Eu2CdSe3 (Pnma) / PBE+U (remark: another spin order may be lower) / total spin moment per formula unit 14.00 μB
MnZn (Pm-3m) / DFT-PBEsol (remark: other calculations of this phase find no net moment) / net magnetic moment 2.79 μB per formula unit
Co2Ge (dicobalt germanide) (P-62m) / r2SCAN-L (remark: another spin order may be lower) / total spin moment 2.17 μB per formula unit
Cs2Pt (P63/mmc) / r2SCAN+rVV10 / magnetic moment 0.00 μB/formula unit
CsCr3OS4 (C2/m) / DFT-r2SCAN / magnetic moment per formula unit 0.00 μB
SrO (strontium monoxide) (Pm-3m) / r2SCAN+rVV10 / total magnetic moment 0.00 μB per formula unit
VTaGe (P-62m) / rSCAN / total spin moment 1.27 μB per formula unit
GaAl2Sb3 (Cc) / r2SCAN+rVV10 / net moment 0.00 μB/formula unit
BaBOF3 (P2_1/c) / rev-vdW-DF2 / total spin moment per formula unit 0.00 μB
La2MnFeO6 (R-3) / DFT (LDA) / total spin moment 7.0 μB/formula unit
LiHf3S6 (P-3m1) / r2SCAN+rVV10 / total spin moment 0.00 μB/formula unit
Fe3Ni2Cu (C2) / DFT-PBEsol (remark: another spin order may be lower) / net magnetic moment 8.79 μB per formula unit
CuHgSeBr (Pmma) / HSE06+D3 / net magnetic moment per f.u. 0.00 μB
NbFe2Au7 (P4/mmm) / DFT-r2SCAN / magnetic moment per formula unit 0.00 μB
TlBF4 (I41/amd) / DFT-r2SCAN / magnetic moment per formula unit 0.00 μB
BaLaBiTe (P4/mmm) / DFT-r2SCAN / total spin moment per formula unit 0.00 μB